Computed values

Task: estimate the HSE06+D3 result for rhombohedral Sn2P2S6 (R-3).
Answer: magnetic moment per formula unit 0.00 μB

Q: What does r2SCAN give for Cu3Au-type Ni3Mn?
A: The magnetic moment per formula unit is 5.49 μB.

Task: estimate the r2SCAN result for orthorhombic bismuth copper oxide BiCu2O4 (Fddd).
Answer: magnetic moment per formula unit 1.00 μB

Q: What does BEEF-vdW give for orthorhombic manganese indium phosphide Mn2InP2 (Cmmm) (remark: not the ground state)?
A: The magnetic moment per formula unit is 3.87 μB.

Q: What does r²SCAN+rVV10 give for monoclinic lithium samarium yttrium telluride LiSm2YTe5 (C2/m) (remark: 4f moments left out)?
A: The magnetic moment per formula unit is 0.00 μB.

Q: What does r2SCAN give for rhombohedral Sr3As2O8 (R-3m)?
A: The magnetic moment per formula unit is 0.00 μB.

Q: What does PBEsol give for rhombohedral intermetallic Y2ScRu9 (R-3m)?
A: The magnetic moment per formula unit is 0.23 μB.

Q: What does PBE give for tetragonal potassium vanadium sulfide KVS2 (I-42d)?
A: The magnetic moment per formula unit is 2.0 μB.

Q: What does r²SCAN+rVV10 give for rhombohedral indium titanium telluride InTi4Te8 (R-3m)?
A: The magnetic moment per formula unit is 0.82 μB.

Task: estimate the r2SCAN result for hexagonal IrRuDyBa3O9 (P63mc) (remark: 4f moments left out).
Answer: magnetic moment per formula unit 0.00 μB

Task: estimate the r²SCAN+rVV10 result for orthorhombic Zn3AsTe2 (Pbca).
Answer: magnetic moment per formula unit 0.00 μB

Q: What does PBEsol give for orthorhombic barium nickel tantalum oxide Ba4NiTaO8 (Cmmm) (remark: another spin order may be lower)?
A: The magnetic moment per formula unit is 1.00 μB.

Task: estimate the r²SCAN+rVV10 result for Ag19Te2 (P-4m2).
Answer: magnetic moment per formula unit 0.00 μB

Q: What does r²SCAN+rVV10 give for rhombohedral perovskite TiHgO3 (R3c)?
A: The magnetic moment per formula unit is 0.00 μB.

Task: estimate the r2SCAN result for monoclinic intermetallic Ru2Ir3 (C2/c).
Answer: magnetic moment per formula unit 0.00 μB

Task: estimate the HSE06 result for monoclinic Ba8O15 (C2/m).
Answer: magnetic moment per formula unit 0.00 μB

Q: What does r2SCAN give for Ca3MnO4 (C2/m) (remark: other calculations of this phase find no net moment)?
A: The magnetic moment per formula unit is 5.00 μB.

Task: estimate the r2SCAN result for hexagonal intermetallic URhAl (P-62m).
Answer: magnetic moment per formula unit 0.00 μB

Task: estimate the r2SCAN result for monoclinic titanium nickel phosphide Ti3Ni4P4 (Pm).
Answer: magnetic moment per formula unit 0.00 μB

Q: What does r²SCAN+U give for monoclinic barium lanthanum tungsten oxide Ba2LaWO6 (C2/m)?
A: The magnetic moment per formula unit is 0.00 μB.

Task: estimate the r2SCAN result for cubic rhodium germanide Rh3Ge (Pm-3m).
Answer: magnetic moment per formula unit 0.00 μB

Task: estimate the r2SCAN result for PdPtS2 (P42/m).
Answer: magnetic moment per formula unit 0.00 μB

Task: estimate the r²SCANh result for rhombohedral calcium iron oxide Ca3FeO6 (R-3) (remark: the magnetic order is undecided).
Answer: magnetic moment per formula unit 4.0 μB

Task: estimate the r2SCAN result for Zr3In5Te2 (I4/mmm).
Answer: magnetic moment per formula unit 0.00 μB

Q: What does r2SCAN give for hexagonal intermetallic CaPdIn (P-62m)?
A: The magnetic moment per formula unit is 0.00 μB.

Q: What does r2SCAN give for Mg2CoGaGe2 (P-4m2)?
A: The magnetic moment per formula unit is 0.00 μB.

Q: What does PBE give for monoclinic NbOCl2 (C2)?
A: The magnetic moment per formula unit is 0.00 μB.

Q: What does r²SCAN+rVV10 give for orthorhombic CuGeO3?
A: The magnetic moment per formula unit is 0.00 μB.

Q: What does r²SCAN+rVV10 give for hexagonal potassium sodium sulfide KNaS2 (P63/mmc)?
A: The magnetic moment per formula unit is 0.00 μB.

Task: estimate the rev-vdW-DF2 result for monoclinic SnGeS3 (P21/m).
Answer: magnetic moment per formula unit 0.00 μB

Task: estimate the PBE result for tetragonal intermetallic CaAu (I41/amd).
Answer: magnetic moment per formula unit 0.00 μB

Q: What does r²SCAN+rVV10 give for orthorhombic Au2BrCl (Cmm2)?
A: The magnetic moment per formula unit is 0.00 μB.